First-principles data

Calculations on Cd(SH)I (Pmn21, #31) with r²SCAN+rVV10 yield an average volume per atom of 23.5 Å3/atom. Calculations on potassium scandium tungstate (KScW2O8) (C2/c, #15) with r2SCAN yield an average volume per atom of 12.4 Å3/atom. Calculations on TaMo (Imma, #74) with PBEsol yield an average volume per atom of 16.4 Å3/atom. Calculations on SrAl4S7 (C2/c, #15) with PBEsol yield an average volume per atom of 23.9 Å3/atom. With r2SCAN, we obtain for LiTiCoSn (F-43m, #216) an average volume per atom of 13.9 Å3/atom. Calculations on KCaReH9 (Pnma, #62) with r2SCAN yield an average volume per atom of 9.8 Å3/atom. Calculations on RbK4AuP2 (R-3m, #166) with HSE06 yield an average volume per atom of 31.1 Å3/atom. Calculations on Zn2SnSiN4 (I-4, #82) with r2SCAN yield an average volume per atom of 11.8 Å3/atom. With r2SCAN, we obtain for Ca3NbO5 (P21/c) an average volume per atom of 13.1 Å3/atom. Calculations on Nb3TiC2N2 (P3m1) with r2SCAN yield an average volume per atom of 10.7 Å3/atom. With PBEsol, we obtain for BaPtAl2 (Cmcm, #63) an average volume per atom of 23.7 Å3/atom. Calculations on CaCo2Ge2 (I4/mmm, #139) with r2SCAN yield an average volume per atom of 15.9 Å3/atom.